potassium tetraselenoantimonate (space group R3c) was studied in r2SCAN+rVV10, where its electron density-of-states effective mass equals 0.72 m_0, its effective conduction band density of states (300 K) equals 1.5e+19 cm⁻³, its gap to the next-higher conduction band equals 0.23 eV, its hole mass equals 1.6 m_0, its effective hole mass for density of states calculations equals 2.5 m_0 and its effective DOS N_v (T = 300 K) equals 1e+20 cm⁻³.
Nd2Be2SiO7 (space group P-421m) was studied in r2SCAN, where its electron density-of-states effective mass equals 0.79 m_0, its effective conduction band density of states (300 K) equals 1.8e+19 cm⁻³ and its gap to the next-higher conduction band equals 0.25 eV.
ordered Ge₀.₄₃₇₅Si₀.₅₆₂₅ (space group P1) was studied in r2SCAN, where its electron density-of-states effective mass equals 1.1 m_0, its effective conduction band density of states (300 K) equals 2.8e+19 cm⁻³, its gap to the next-higher conduction band equals 0.01 eV, its hole mass equals 0.28 m_0, its effective hole mass for density of states calculations equals 0.81 m_0 and its effective DOS N_v (T = 300 K) equals 1.8e+19 cm⁻³.
BaTm₂Se₄ (space group Pnma) was studied in r2SCAN+rVV10, where its electron density-of-states effective mass equals 0.52 m_0, its effective conduction band density of states (300 K) equals 9.4e+18 cm⁻³, its gap to the next-higher conduction band equals 0.28 eV, its hole mass equals 0.71 m_0, its effective hole mass for density of states calculations equals 1.1 m_0 and its effective DOS N_v (T = 300 K) equals 2.8e+19 cm⁻³.
Rb₃PuF₇ (space group Cm) was studied in r2SCAN, where its electron density-of-states effective mass equals 33 m_0, its effective conduction band density of states (300 K) equals 4.8e+21 cm⁻³, its splitting between the lowest CB and the next like-spin CB equals 0.01 eV, its exchange splitting between the conduction band minima of the two spin channels equals 1.00 eV, its effective hole mass for density of states calculations equals 29 m_0 and its effective DOS N_v (T = 300 K) equals 4e+21 cm⁻³.
Within r2SCAN+rVV10, Na2TlPbCl6 (space group R3) is found to have an electron density-of-states effective mass of 7.0 m_0, an effective conduction band density of states (300 K) of 4.7e+20 cm⁻³, a splitting between the lowest CB and the next like-spin CB of 3.50 eV, a hole mass of 5.3 m_0, an effective hole mass for density of states calculations of 4.4 m_0 and an effective DOS N_v (T = 300 K) of 2.3e+20 cm⁻³.
cesium tin fluoride (space group Pnma) was studied in r2SCAN, where its electron density-of-states effective mass equals 2.6 m_0, its effective conduction band density of states (300 K) equals 1.1e+20 cm⁻³, its gap to the next-higher conduction band equals 0.00 eV, its hole mass equals 2.2 m_0, its effective hole mass for density of states calculations equals 4.0 m_0 and its effective DOS N_v (T = 300 K) equals 2e+20 cm⁻³.
Within r2SCAN+rVV10, NaLaSn₂Se₄ (space group P2/m) is found to have an electron density-of-states effective mass of 0.95 m_0, an effective conduction band density of states (300 K) of 2.3e+19 cm⁻³, a gap to the next-higher conduction band of 0.40 eV, a hole mass of 0.58 m_0, an effective hole mass for density of states calculations of 0.57 m_0 and an effective DOS N_v (T = 300 K) of 1.1e+19 cm⁻³.
LiFeP2O7 (space group C2) was studied in r2SCAN+U, where its electron density-of-states effective mass equals 25 m_0, its effective conduction band density of states (300 K) equals 3.1e+21 cm⁻³, its splitting between the lowest CB and the next like-spin CB equals 0.01 eV, its hole mass equals 3.9 m_0, its effective hole mass for density of states calculations equals 6.0 m_0 and its effective DOS N_v (T = 300 K) equals 3.7e+20 cm⁻³.
Within r2SCAN, Pd₂PoO₄ (space group I4₁/a) is found to have an electron density-of-states effective mass of 2.7 m_0, an effective conduction band density of states (300 K) of 1.1e+20 cm⁻³, a gap to the next-higher conduction band of 0.66 eV, a hole mass of 1.3 m_0, an effective hole mass for density of states calculations of 8.8 m_0 and an effective DOS N_v (T = 300 K) of 6.6e+20 cm⁻³.
Within r2SCAN, Na₂NbF₆ (space group P4₂/mnm) is found to have an electron density-of-states effective mass of 33 m_0, an effective conduction band density of states (300 K) of 4.7e+21 cm⁻³, a splitting between the lowest CB and the next like-spin CB of 0.00 eV, an exchange splitting between the conduction band minima of the two spin channels of 0.51 eV, an effective hole mass for density of states calculations of 31 m_0 and an effective DOS N_v (T = 300 K) of 4.4e+21 cm⁻³.
ordered Hg₀.₅Cd₀.₅Se (space group I4̄2d) was studied in r2SCAN+rVV10, where its electron density-of-states effective mass equals 0.025 m_0, its effective conduction band density of states (300 K) equals 9.8e+16 cm⁻³, its gap to the next-higher conduction band equals 3.01 eV, its hole mass equals 0.70 m_0, its effective hole mass for density of states calculations equals 1.8 m_0 and its effective DOS N_v (T = 300 K) equals 6.1e+19 cm⁻³.
Within r2SCAN, Sr3Ga3SbSi2O14 (space group P321) is found to have an electron density-of-states effective mass of 0.44 m_0, an effective conduction band density of states (300 K) of 7.4e+18 cm⁻³, a gap to the next-higher conduction band of 2.48 eV, a hole mass of 8.0 m_0, an effective hole mass for density of states calculations of 13 m_0 and an effective DOS N_v (T = 300 K) of 1.2e+21 cm⁻³.
Ba₃Se₄I₂ (space group C2/c) was studied in r2SCAN+rVV10, where its electron density-of-states effective mass equals 3.5 m_0, its effective conduction band density of states (300 K) equals 1.6e+20 cm⁻³, its gap to the next-higher conduction band equals 0.12 eV, its hole mass equals 1.2 m_0, its effective hole mass for density of states calculations equals 1.5 m_0 and its effective DOS N_v (T = 300 K) equals 4.5e+19 cm⁻³.
Mg7SiN6 (space group Ibam) was studied in r2SCAN, where its electron density-of-states effective mass equals 0.28 m_0, its effective conduction band density of states (300 K) equals 3.7e+18 cm⁻³, its gap to the next-higher conduction band equals 1.69 eV, its hole mass equals 1.3 m_0, its effective hole mass for density of states calculations equals 1.3 m_0 and its effective DOS N_v (T = 300 K) equals 3.8e+19 cm⁻³.
Cs₄HgP₂S₈ (space group P1̄) was studied in r2SCAN+rVV10, where its electron density-of-states effective mass equals 2.4 m_0, its effective conduction band density of states (300 K) equals 9.1e+19 cm⁻³, its gap to the next-higher conduction band equals 0.02 eV, its hole mass equals 2.7 m_0, its effective hole mass for density of states calculations equals 4.0 m_0 and its effective DOS N_v (T = 300 K) equals 2e+20 cm⁻³.